DFT results

Formula, Space group, Method, Result
Co2PtNi3Al6, P2/m, PET-OMat-S (machine-learned potential), unit cell volume (Z = 1) 148.9 Å³
Ca2ScCu4Ge3, P-4m2, DFT-PBEsol, unit cell volume (Z = 1) 175.9 Å³
AgScSe2, R-3m, DFT (LDA), "unit cell volume (hexagonal axes, 12 atoms) 245.6 Å³"
Ti3Nb3Au2, R32, MS0, "unit cell volume (hexagonal axes, 24 atoms) 404.5 Å³"
BaCa2F6, Immm, PET-MAD-S 1.6 (machine-learned potential), unit cell volume 278.8 Å³; number of formula units Z 2; volume per atom 15.49 Å³
Y2Cr2O7, I41/a, r2SCAN+U, unit cell volume 491.9 Å³; number of formula units Z 4
Zr2GeO6, P-1, DFT-PBE, unit cell volume (18 atoms) 206.6 Å³
GeSe2, Ibam, rev-vdW-DF2, unit cell volume 347.4 Å³; number of atoms in the cell 12
Co6HfGe4, P-6m2, DFT-PBEsol, unit cell volume 137.3 Å³; number of atoms in the cell 11
SrB2S4, I4/m, PET-MAD-S 1.6 (machine-learned potential), unit cell volume (14 atoms) 273.9 Å³
cubic Sc2O3, -, r2SCAN+rVV10, unit cell volume (Z = 16) 945.6 Å³
Ag2Al, P2/m, PET-MAD-S 1.6 (machine-learned potential), unit cell volume (6 atoms) 99.14 Å³; volume per atom 16.52 Å³
SrPbZr3O8, Cm, MACE-MPA-0 (machine-learned potential), unit cell volume (Z = 2) 420.5 Å³
FePd2Ni5, I4/mmm, DFT-PBEsol, unit cell volume (16 atoms) 186.0 Å³
Ru2W3CN4, P3m1, DFT-r2SCAN, unit cell volume 103.9 Å³; number of formula units Z 1; volume per atom 10.39 Å³
AlB2-type ScB2, P6/mmm, DFT-r2SCAN, unit cell volume (3 atoms) 30.15 Å³
RbBiSe2, R-3m, r2SCAN+rVV10, unit cell volume (hexagonal axes) 379.7 Å³; number of formula units Z 3
Sn4SSeTe2, Pm, DFT (LDA), unit cell volume 217.0 Å³; number of atoms in the cell 8
WP, I41md, PET-OMat-S (machine-learned potential), unit cell volume 117.4 Å³; number of atoms in the cell 8
La2Zr2O7, C2/m, DFT-PBEsol, unit cell volume 393.6 Å³; number of atoms in the cell 22
Cs2Be2S3, C2/c, r2SCAN+rVV10, unit cell volume 801.6 Å³; number of atoms in the cell 28
ZnHg4Se2Te3, I-4m2, r2SCAN+rVV10, unit cell volume 621.3 Å³; number of formula units Z 2
AgCoGaO3, Pmn21, DFT-PBE, unit cell volume (Z = 2) 144.2 Å³
ZrTa3Nb4, P4/mmm, DFT-r2SCAN, unit cell volume (Z = 1) 148.4 Å³
Al4GaSb3Se3, Pmm2, PET-OMat-S (machine-learned potential), unit cell volume (Z = 1) 321.4 Å³
MnNi3H, Pm-3m, DFT-PBE, unit cell volume (5 atoms) 47.95 Å³; volume per atom 9.590 Å³
MnZnPd2, Pmmm, PET-OMat-S (machine-learned potential), unit cell volume (Z = 1) 59.08 Å³; volume per atom 14.77 Å³
Cu2CdGeSe4, Fmm2, PET-OMat-S (machine-learned potential), unit cell volume 764.1 Å³; number of formula units Z 4
Fe8Co3Au, P4/nmm, DFT-r2SCAN, unit cell volume 289.4 Å³; number of atoms in the cell 24
CoPt, P-3m1, DFT-PBEsol, unit cell volume 52.35 Å³; number of atoms in the cell 4; volume per atom 13.09 Å³
Mo2ZnN, Cmcm, DFT-PBE, unit cell volume (Z = 4) 202.7 Å³; volume per atom 12.67 Å³
Ni3PtBe4, Im-3m, DFT-r2SCAN, unit cell volume (Z = 2) 151.0 Å³